DFT results

formula	space group	theory	remark	result
CaInCl3	Cmcm	r2SCAN	-	unit cell volume (Z = 4) 571.3 Å³
Sc<sub>3</sub>Al<sub>2</sub>AgSe<sub>8</sub>	R3m, No. 160	PBEsol	-	unit cell volume (hexagonal axes) 977.2 Å³; number of atoms in the cell 42; volume per atom 23.27 Å³
WPBr	P-6m2, No. 187	LDA	-	unit cell volume 104.7 Å³; number of atoms in the cell 6
GdBiO<sub>3</sub>	Pnma, No. 62	r2SCAN	-	unit cell volume (20 atoms) 311.6 Å³
LaH<sub>3</sub>O<sub>3</sub>	P6<sub>3</sub>, No. 173	PBE	doubtful	unit cell volume 146.7 Å³; number of atoms in the cell 14; volume per atom 10.48 Å³
Li2CaIn	Fm-3m	r2SCAN	-	unit cell volume (Z = 4) 353.1 Å³
Ca<sub>2</sub>Rh<sub>3</sub>P	R-3m, No. 166	r2SCAN	-	unit cell volume (hexagonal axes, Z = 3) 300.4 Å³
SrSn<sub>2</sub>O<sub>3</sub>	Cmcm, No. 63	HSE06	-	unit cell volume (24 atoms) 454.0 Å³; volume per atom 18.92 Å³